We ran a learned potential, in random cells that it relaxed and DFT didn't on HfScC2 [R-3m] (pair: Hf Sc) and found that its MLIP ordering energy is 7 meV per atom.
We ran r²SCAN+rVV10 on PtBa2S3 [Immm] and found that its atomic volume is 26.7 Å³/atom.